Crystal, Space group, Theory, Average distance from the Te site to its 2 nearest neighbors [Å]
cesium vanadium telluride (CsVTe2), C2/c, r2SCAN, 2.629